| Crystal | Symmetry | System | Method | Remark | Result |
|---|---|---|---|---|---|
| HfSiSe | P4/nmm | (001) surface | r2SCAN meta-GGA | on (001), next to Hf and Se | dissociative adsorption barrier of gas-phase H2 (r2SCAN) 2.19 eV; r²SCAN co-adsorption energy of adjacent H2 fragments 1.93 eV; r²SCAN transition state energy for dissociative chemisorption of H2 2.19 eV |
| delta-GeS2 | I41/acd | at 600 K | r²SCAN+rVV10 | - | κL 1.0 W m-1 K-1; phonon thermal conductivity of the isotopically pure crystal 1.0 W m-1 K-1; κL at 100 nm grain size 0.87 W m-1 K-1; phonon thermal diffusivity Dph 0.61 mm²/s; CV per unit volume 1.67 MJ/(m³ K); heat-capacity-weighted anharmonic linewidth-to-frequency ratio in percent 2.2 |
| La2Ta2O7F2 | C2/m | electrons in the conduction band | HSE06 with spin–orbit coupling | - | Seebeck coefficient α for a doping density of 1e+18/cm³ at room temperature -660 μV/K; Seebeck coefficient α for a doping density of 1e+19/cm³ at room temperature -463 μV/K; Seebeck coefficient α for a doping density of 1e+20/cm³ at room temperature -274 μV/K; Seebeck coefficient α for a doping density of 1e+21/cm³ at room temperature -107 μV/K |
| Co6GeSi | P4/mmm | - | r2SCAN meta-GGA | - | normalized volume derivative of the magnetic moment, (V/M)(dM/dV) 0.52; B 203 GPa |
| Bi(SO4)F | Pnma | - | r2SCAN meta-GGA | - | E_f -1.68 eV per atom |
| La3AgO | Cmcm | - | r²SCAN+rVV10 | - | Ag-site Vzz 5.61 ×10²¹ V/m²; EFG asymmetry (Ag) 0.47; O-site Vzz -0.32 ×10²¹ V/m²; EFG asymmetry (O) 0.15; absolute value of the nuclear quadrupole coupling constant of oxygen 0.200 MHz; highest O NQR frequency 0.060 MHz |
| TiCoNi | P-3m1 | - | r2SCAN meta-GGA | - | mean atoms-in-molecules (AIM) basin volume for Ti 9.2 Å^3; mean atoms-in-molecules (AIM) basin volume for Co 14.0 Å^3; mean atoms-in-molecules (AIM) basin volume for Ni 13.4 Å^3 |
| Sr3MoO6 | P21/c | self-trapped hole polaron | r2SCAN meta-GGA | - | level position above the VBM 2.45 eV; activation energy for hopping 0.39 eV |